[r2SCAN+rVV10] monoclinic Cu10Ag12Li12Te3I32 [P2, #3] (remark: the magnetic order is undecided): magnetic moment = 0.41 μB per formula unit